DFT results

Formula  Space group  Case  Method  Remark  Result  experiment
CuPt-type Ga₂SbAs (11-20) surface  -  -  r2SCAN+rVV10  -  surface IP 4.84 eV  -
Bi₅Y₃O₄  C2  -  PBEsol  -  lowest zone-centre optic mode frequency (negative when imaginary) -211.6 cm-1  -
ZnRb₂O₂  I4/mmm  -  OFR2  -  harmonic mean of the directional hole effective masses 2.160 m₀  -
RuCoF₆  R-3  -  HSE06  -  maximum absolute site-projected moment within Co spheres 2.64 Bohr magnetons; maximum absolute site-projected moment within Ru spheres 1.21 Bohr magnetons  -
CuLaO₂  P6₃/mmc  -  WC  -  theoretical E_gap 2.43 eV  -
ZnMgTe (Zn fraction 0.75)/Zn₀.₇₅Mg₀.₂₅S₀.₁₂₅Te₀.₈₇₅ heterostructure, (001) orientation, at the in-plane lattice constant of ZnTe  -  -  HSE06 with spin–orbit coupling  -  barrier height for electrons going from Zn₀.₇₅Mg₀.₂₅Te to Zn₀.₇₅Mg₀.₂₅S₀.₁₂₅Te₀.₈₇₅ -0.167 eV; barrier height for holes going from Zn₀.₇₅Mg₀.₂₅Te to Zn₀.₇₅Mg₀.₂₅S₀.₁₂₅Te₀.₈₇₅ 0.0832 eV; theoretical band gap Eg of Zn₀.₇₅Mg₀.₂₅Te 2.14 eV; theoretical band gap Eg of Zn₀.₇₅Mg₀.₂₅S₀.₁₂₅Te₀.₈₇₅ 2.06 eV  -
cubic CuBr(100)/cubic ZnSe(100) interface, coincidence cell 2  -  -  r2SCAN+rVV10  not checked against measurements  barrier height for holes going from CuBr to ZnSe 1.37 eV; barrier height for electrons going from ZnSe to CuBr 0.47 eV  -
orthorhombic BeO₂H₂(001)/cubic PbSe(110) stack, coincidence cell 3  -  -  r2SCAN+rVV10  -  work of interfacial separation 0.424 J/m²; minimum interfacial distance 2.30 Å; interface dipole 0.0324 eV  -
Tm₁₂CaH₄O₁₁F₁₂  P3m1  -  r2SCAN  4f moments left out  magnetic moment 0.00 μ_B/atom  -
Pt6Al2B  Fm-3m  -  r2SCAN  -  average Bader volume of Pt 18.7 Å3; average Bader volume of Al 6.5 Å3; average Bader volume of B 4.5 Å3  -
Ba4ZrN4  P-1  electrons  r2SCAN with spin–orbit coupling  -  peak relaxation-time-normalized power factor at 300 K 5.9 ×10¹⁰ W/(m K² s); peak relaxation-time-normalized power factor at 600 K 14 ×10¹⁰ W/(m K² s); peak relaxation-time-normalized power factor at 900 K 21 ×10¹⁰ W/(m K² s)  -
AuK₅P₂  P6₃/mmc  -  r2SCAN+rVV10  -  theoretical E_gap 0.84 eV  -
Ti2ZnPb  P4/mmm  -  HSEsol  -  atomic volume 17.2 A^3/atom  -
Cu₂Ba₂TeSF₂  P4mm  hole transport  r2SCAN with spin–orbit coupling  -  maximum power factor divided by relaxation time at 300 K with a Seebeck coefficient magnitude of at least 100 μV/K 5.7 ×10¹⁰ W/(m K² s)  -
orthorhombic potassium metaniobate  -  -2.4% biaxial strain in the (001) plane  r2SCAN  -  lowest zone-centre optic mode frequency (negative when imaginary) 184.4 cm-1; direction-averaged optical dielectric constant 4.821; mean long-wavelength refractive index 2.196  unstrained KNbO3 (Amm2): electronic permittivity 4.5 (single crystal, at 1060 nm, square of refractive index at 1.06 um), refractive index 2.33 (at 633 nm)
RuTaSb  F-43m  tellurium replacing antimony  DD-RSH-CAM  further charges may be stable  (0/1+) thermodynamic transition level above the valence band edge 1.11 eV; (0/1+) thermodynamic transition level below the conduction band edge 0.00 eV  -